- B11 AuTi (P4/nmm): MACE-MPA-0 (machine-learned potential) volume of the unit cell 67.37 Å³, number of atoms in the cell 4
- CuNi$_4$Sc (F$\bar{4}$3m): LDA volume of the unit cell 280.8 Å³, number of atoms in the cell 24
- Hf2ZnAl (Amm2): SOGGA volume of the unit cell (8 atoms) 144.5 Å³
- Ti4CN3 (R-3m): r2SCAN+rVV10 volume of the unit cell (hexagonal axes, Z = 3) 230.2 Å³
- Sc4RuZn3 (P4/mmm): r²SCAN volume of the unit cell 143.7 Å³, number of formula units Z 1
- CdCl2-type MnCl$_2$: BLYP (remark: it relaxed far from the starting structure) volume of the unit cell (hexagonal axes) 388.3 Å³, number of formula units Z 3, volume per atom 43.15 Å³
- AlMg$_3$NiCe (Cmcm): HSE06 (remark: doubtful: it relaxed to a cell whose proportions differ from the given one's by over 8%) volume of the unit cell (Z = 4) 515.8 Å³
- TiAg$_2$O$_3$ (C2/c): r²SCAN volume of the unit cell (Z = 8) 638.4 Å³
- Al$_3$InLa (I4mm): HSE06 volume of the unit cell (10 atoms) 226.4 Å³
- cubic InSc$_3$: PBEsol volume of the unit cell 88.40 Å³, number of formula units Z 1
- AlAgSiO$_4$ (I$\bar{4}$): r²SCAN volume of the unit cell 573.5 Å³, number of atoms in the cell 42, volume per atom 13.66 Å³
- Ni$_4$Co (C2/m): PBEsol volume of the unit cell (10 atoms) 103.8 Å³, volume per atom 10.38 Å³
- PbAlNb$_6$ (Pm$\bar{3}$): PBEsol volume of the unit cell 142.4 Å³, number of atoms in the cell 8
- SnCsF$_5$ (P4/mmm): PBE0 volume of the unit cell 151.6 Å³, number of atoms in the cell 7
- VFeSi$_2$O$_6$ (Pbca): r2SCAN+U volume of the unit cell (80 atoms) 880.0 Å³, volume per atom 11.00 Å³
- Zn$_4$ScCa (Pmmm): HSE06 volume of the unit cell (Z = 1) 116.6 Å³, volume per atom 19.44 Å³
- Ru$_4$CrV$_5$ (P4/mmm): optPBE-vdW volume of the unit cell 133.7 Å³, number of atoms in the cell 10
- BeZn4Se3Te2 (Imm2): PBEsol volume of the unit cell 466.9 Å³, number of atoms in the cell 20
- K$_2$AsOF$_5$ (I4mm): HSE06 volume of the unit cell (Z = 2) 290.6 Å³
- Ti3Fe4Ge (I41/amd): PBE volume of the unit cell (32 atoms) 401.0 Å³
- Al$_2$PSb (R3m): PBE volume of the unit cell (hexagonal axes) 303.2 Å³, number of formula units Z 3, volume per atom 25.27 Å³
- FeNaO$_2$ (P4$_1$2$_1$2): r2SCAN+U volume of the unit cell (16 atoms) 222.2 Å³
- Al$_2$Ag$_4$La (I4/mmm): PBEsol volume of the unit cell 262.3 Å³, number of atoms in the cell 14, volume per atom 18.73 Å³
- Y$_4$B (Cmcm): r²SCAN volume of the unit cell (Z = 24) 3287 Å³
- RhCuAl2 (P4/mmm): r²SCAN volume of the unit cell (4 atoms) 52.47 Å³
- Al$_6$TaTi (C2/m): PBEsol volume of the unit cell (Z = 2) 249.3 Å³, volume per atom 15.58 Å³
- Nb$_3$Se$_5$Cl$_7$ (P2$_1$/m): PBE (remark: it relaxed far from the starting structure) volume of the unit cell 951.6 Å³, number of formula units Z 2, volume per atom 31.72 Å³
- CaPdGa3 (I4mm): r²SCAN volume of the unit cell 192.4 Å³, number of formula units Z 2
- NbO$_3$CN (P2$_1$): rev-vdW-DF2 volume of the unit cell (12 atoms) 180.1 Å³
- NaAuTe$_4$ (P2/c): PBE volume of the unit cell 408.5 Å³, number of atoms in the cell 12
- Li2BrI (P4/mmm): HSE06 volume of the unit cell 95.29 Å³, number of formula units Z 1
- PbSiP$_2$ (R3m): PBE+D3(BJ) volume of the unit cell (hexagonal axes) 305.4 Å³, number of atoms in the cell 12, volume per atom 25.45 Å³